trigonal ordered HfS$_{1.5}$Te$_{0.5}$ in P3m1 was studied in RPA@r2SCAN, where its formation energy from the elements equals -1.57 eV per atom. Within r2SCAN, rhombohedral Hf$_{4}$CdCa$_{3}$O$_{12}$ in R3 is found to have a formation energy from the elements of -3.41 eV per atom. Within PBEsol, HfTa2VC3 in R3m is found to have a formation energy from the elements of -0.65 eV per atom. Mo3Nb3Pt2 in R32 was studied in SevenNet-0 (machine-learned potential), where its formation energy from the elements equals -0.38 eV per atom.